Simulation summary

When MnPd5In2 (Fmmm) is calculated with r2SCAN meta-GGA, the energy above hull is 74 meV/atom, the cohesive energy is 4.05 eV/atom, the states at Fermi level is 0.31 per eV per atom, the unenhanced Sommerfeld coefficient is 5.92 mJ/(mol K²) and the density is 10.5 g/cm³.